First-principles data

Ta11Cr (space group Cmmm); r²SCAN; volume 18 Å3/atom
Ba2Ag2Ga3 (space group C2/m); r²SCAN; volume 26 Å3/atom
Cs3AuBr2 (space group Immm); HSE; volume 50 Å3/atom
Pr2SiO4(CO3) (space group P-1); r²SCAN; volume 13 Å3/atom